## tetragonal MgFe3Pd12 [P4/mmm]
DFT (r2SCAN) results
spontaneous magnetization: 0.68 T
spin polarization ratio at the Fermi level: -50 %

## tetragonal ordered Rb0.25Na0.75O2 [I4/mmm]
DFT (r2SCAN) results
spontaneous magnetization: 0.26 T
spin polarization ratio at the Fermi level: -100 %

## rhombohedral Tl4AgNp3S8 [R-3m]
r2SCAN+rVV10 results
spontaneous magnetization: 0.28 T

## CaPu2F7 [R-3m]
DFT (r2SCAN) results
spontaneous magnetization: 0.80 T
spin polarization ratio at the Fermi level: 100 %

## hexagonal La6In2Ga [P-62m]
DFT (r2SCAN) results
spontaneous magnetization: 0.12 T
spin polarization ratio at the Fermi level: 81 %

## CeBe13 [Fm-3c]
DFT (r2SCAN) results
spontaneous magnetization: 0.070 T
spin polarization ratio at the Fermi level: 48 %

## tetragonal Ag2MnF6 [P4_2/mnm]
r2SCAN+U results
spontaneous magnetization: 0.27 T

## Ni2Pt8Au [C2/m]
DFT (r2SCAN) results
spontaneous magnetization: 0.29 T
spin polarization ratio at the Fermi level: -24 %